Computed values

La2NiGeN (space group P21/m); DFT-r2SCAN; energy above hull (E_hull) 52 meV atom⁻¹; cohesive energy per atom 5.26 eV atom⁻¹; electronic density of states at the Fermi level N(EF) 0.46 per eV per atom; band-structure Sommerfeld coefficient γ_band 5.40 mJ/(mol K²); density ρ 6.72 g/cm3
Ca2IrGa3 (space group P63/mmc); DFT-r2SCAN; energy above hull (E_hull) 0.0 meV atom⁻¹; cohesive energy per atom 3.99 eV atom⁻¹; electronic density of states at the Fermi level N(EF) 0.39 per eV per atom; band-structure Sommerfeld coefficient γ_band 5.46 mJ/(mol K²); density ρ 7.07 g/cm3; SOC-corrected formation energy -0.684 eV atom⁻¹
Au3Ge (space group I4/mmm); DFT-r2SCAN; energy above hull (E_hull) 137 meV atom⁻¹; cohesive energy per atom 3.40 eV atom⁻¹; electronic density of states at the Fermi level N(EF) 0.25 per eV per atom; band-structure Sommerfeld coefficient γ_band 2.32 mJ/(mol K²); density ρ 15.55 g/cm3; SOC-corrected formation energy 0.140 eV atom⁻¹
TaRh6Be5 (space group Immm); DFT-r2SCAN; energy above hull (E_hull) 0.0 meV atom⁻¹; cohesive energy per atom 5.64 eV atom⁻¹; electronic density of states at the Fermi level N(EF) 0.22 per eV per atom; band-structure Sommerfeld coefficient γ_band 6.4 mJ/(mol K²); density ρ 10.05 g/cm3; SOC-corrected formation energy -0.676 eV atom⁻¹
BaSrPtSi (space group R3m); r2SCAN+rVV10; energy above hull (E_hull) 88 meV atom⁻¹; cohesive energy per atom 4.52 eV atom⁻¹; electronic density of states at the Fermi level N(EF) 0.91 per eV per atom; band-structure Sommerfeld coefficient γ_band 8.60 mJ/(mol K²); density ρ 5.46 g/cm3; SOC-corrected formation energy -0.731 eV atom⁻¹
PtAg2Zn6 (space group C2/c); DFT-r2SCAN; energy above hull (E_hull) 68 meV atom⁻¹; cohesive energy per atom 2.41 eV atom⁻¹; electronic density of states at the Fermi level N(EF) 0.24 per eV per atom; band-structure Sommerfeld coefficient γ_band 4.95 mJ/(mol K²); density ρ 9.96 g/cm3; SOC-corrected formation energy -0.153 eV atom⁻¹
Li4PaHf3S8 (space group R-3m); DFT-r2SCAN; energy above hull (E_hull) 50 meV atom⁻¹; cohesive energy per atom 5.15 eV atom⁻¹; electronic density of states at the Fermi level N(EF) 0.29 per eV per atom; band-structure Sommerfeld coefficient γ_band 10.9 mJ/(mol K²); density ρ 6.05 g/cm3; SOC-corrected formation energy -1.682 eV atom⁻¹
GdRh5Si3 (space group P63/m); DFT-r2SCAN; energy above hull (E_hull) 0.0 meV atom⁻¹; cohesive energy per atom 6.04 eV atom⁻¹; electronic density of states at the Fermi level N(EF) 0.37 per eV per atom; band-structure Sommerfeld coefficient γ_band 7.92 mJ/(mol K²); density ρ 9.33 g/cm3
ScCo2ZnGe2 (space group P-3m1); DFT-r2SCAN; energy above hull (E_hull) 54 meV atom⁻¹; cohesive energy per atom 4.13 eV atom⁻¹; electronic density of states at the Fermi level N(EF) 0.54 per eV per atom; band-structure Sommerfeld coefficient γ_band 7.68 mJ/(mol K²); density ρ 7.19 g/cm3
Ni2VGe (space group P21/m); DFT-r2SCAN; energy above hull (E_hull) 95 meV atom⁻¹; cohesive energy per atom 4.70 eV atom⁻¹; electronic density of states at the Fermi level N(EF) 0.63 per eV per atom; band-structure Sommerfeld coefficient γ_band 5.96 mJ/(mol K²); density ρ 8.12 g/cm3
Ac5Am (space group Cmmm); DFT-r2SCAN; energy above hull (E_hull) 1 meV atom⁻¹; cohesive energy per atom 3.33 eV atom⁻¹; electronic density of states at the Fermi level N(EF) 1.16 per eV per atom; band-structure Sommerfeld coefficient γ_band 16.38 mJ/(mol K²); density ρ 8.56 g/cm3; SOC-corrected formation energy -0.003 eV atom⁻¹
Fr2KZnF6 (space group Fm-3m); DFT-r2SCAN; energy above hull (E_hull) 0.0 meV atom⁻¹; electronic density of states at the Fermi level N(EF) 0.88 per eV per atom; band-structure Sommerfeld coefficient γ_band 20.7 mJ/(mol K²); density ρ 5.84 g/cm3; SOC-corrected formation energy -2.611 eV atom⁻¹
YNb2Fe2 (space group I4/mmm); DFT-r2SCAN; energy above hull (E_hull) 181 meV atom⁻¹; cohesive energy per atom 5.11 eV atom⁻¹; electronic density of states at the Fermi level N(EF) 0.55 per eV per atom; band-structure Sommerfeld coefficient γ_band 6.50 mJ/(mol K²); density ρ 7.09 g/cm3
V4GaAlN2 (space group P-6m2); DFT-r2SCAN; energy above hull (E_hull) 46 meV atom⁻¹; cohesive energy per atom 5.22 eV atom⁻¹; electronic density of states at the Fermi level N(EF) 0.56 per eV per atom; band-structure Sommerfeld coefficient γ_band 10.64 mJ/(mol K²); density ρ 5.86 g/cm3
La3SnO2 (space group I4/mmm); DFT-r2SCAN; energy above hull (E_hull) 16 meV atom⁻¹; cohesive energy per atom 5.86 eV atom⁻¹; electronic density of states at the Fermi level N(EF) 0.35 per eV per atom; band-structure Sommerfeld coefficient γ_band 4.98 mJ/(mol K²); density ρ 6.61 g/cm3; SOC-corrected formation energy -2.406 eV atom⁻¹
SnSbAs2 (space group Cm); r2SCAN+rVV10; energy above hull (E_hull) 30 meV atom⁻¹; cohesive energy per atom 3.12 eV atom⁻¹; electronic density of states at the Fermi level N(EF) 0.39 per eV per atom; band-structure Sommerfeld coefficient γ_band 3.64 mJ/(mol K²); density ρ 6.57 g/cm3; SOC-corrected formation energy -0.019 eV atom⁻¹